Simulation summary

Within DFT-PBEsol, WRuRhAl [P4mm] is found to have an E_f of -0.47 eV per atom.
Within r2SCAN+D4, GeSeF2 [I-4m2] is found to have an E_f of -1.66 eV per atom.